Simulation summary

We ran ensemble Monte Carlo (on r²SCAN's valleys corrected by HSE06) on Cd5Li2SiTe8 (I-4m2, #119) (bands: hse06, direction: fastest, kelvin: 300, field: 100, length: 50) and found that its Monte Carlo electron mobility along the field is 330 cm² V⁻¹ s⁻¹.